| Formula | Symmetry | measured | Functional | Calculated energy band gap [eV] |
|---|---|---|---|---|
| chalcopyrite CuGaSe$_{2}$ | - | band gap = 1.63 eV | PBEsol | 0.12 |
| Na$_{3}$Cu$_{3}$P$_{2}$ | No. 164 | - | an optimally tuned hybrid with spin-orbit coupling | 1.56 |